First-principles data

At the DFT-PBE level, MgZnO2 in P3m1 shows a cell volume V of 49.11 Å³ and a number of formula units Z of 1. At the DFT-PBEsol level, FeBaP in P4/nmm shows a cell volume V (6 atoms) of 142.2 Å³. According to r2SCAN+rVV10, NaCsSe in P4/nmm has a cell volume V (Z = 2) of 196.8 Å³. At the PET-OMat-S (machine-learned potential) level, MoTi3ZrN5 in R3m shows a cell volume V (hexagonal axes) of 305.7 Å³, a number of atoms in the cell of 30 and a volume per atom of 10.19 Å³. At the r2SCAN+rVV10 level, Ac2Ba2GeSe2S in Pmma shows a cell volume V (16 atoms) of 538.1 Å³. At the hybrid DFT (HSE06) level, InGa3N4 in I-42m shows a cell volume V of 196.7 Å³, a number of formula units Z of 2 and a volume per atom of 12.29 Å³. At the DFT-PBEsol level, AuRu4Sc5 in P4/mmm shows a cell volume V of 164.1 Å³ and a number of atoms in the cell of 10. According to DFT-PBEsol, Ni2GeSi in Pmc21 has a cell volume V of 99.71 Å³ and a number of formula units Z of 2. At the PET-MAD-S 1.6 (machine-learned potential) level, A15 Nb3Ge shows a cell volume V of 137.7 Å³ and a number of formula units Z of 2. According to PET-OMat-S (machine-learned potential), MgGeSb2 in I-42d has a cell volume V of 521.2 Å³ and a number of formula units Z of 4. According to DFT (r2SCAN), Al4Zn3Sr2Si in P-4m2 has a cell volume V of 204.4 Å³ and a number of formula units Z of 1. At the PET-OMAD-S (machine-learned potential) level, Al7Pt in P-1 shows a cell volume V of 123.9 Å³ and a number of atoms in the cell of 8. According to DFT-PBEsol, GaAl3Bi4O12 in P-1 has a cell volume V of 220.4 Å³ and a number of formula units Z of 1. According to DFT (r2SCAN), rock-salt BaO in Fm-3m has a cell volume V (Z = 4) of 170.4 Å³ and a volume per atom of 21.30 Å³. According to PBE+U, Mn3Ba2NaO6 in Fmmm has a cell volume V of 1468 Å³, a number of atoms in the cell of 96 and a volume per atom of 15.29 Å³. At the DFT-PBE level, BaCu2P4 in I4/mmm shows a cell volume V (Z = 2) of 270.3 Å³. According to DFT-PBEsol, Sr2BaS3 in P-3m1 has a cell volume V (Z = 1) of 169.9 Å³. According to PET-OMat-S (machine-learned potential), Ca3Y3Sn2 in Pmmm has a cell volume V (8 atoms) of 239.2 Å³ and a volume per atom of 29.90 Å³. At the DFT (r2SCAN) level, InZnAg2Sr in Imm2 shows a cell volume V of 234.0 Å³, a number of formula units Z of 2 and a volume per atom of 23.40 Å³. According to r2SCAN+rVV10, PdAg3Br8 in R-3m has a cell volume V (hexagonal axes, Z = 3) of 966.6 Å³. According to DFT (LDA), AgZnScY in F-43m has a cell volume V (16 atoms) of 318.0 Å³ and a volume per atom of 19.87 Å³. At the r2SCAN+rVV10 level, In2LiAsTeSe in P-4m2 shows a cell volume V (Z = 2) of 343.9 Å³. According to hybrid DFT (HSE06), AlPt2Ti2Sb in I-42d has a cell volume V of 445.4 Å³, a number of atoms in the cell of 24 and a volume per atom of 18.56 Å³. According to HSE06+D3, 1T-PtS2 in P-3m1 has a cell volume V (Z = 1) of 55.39 Å³.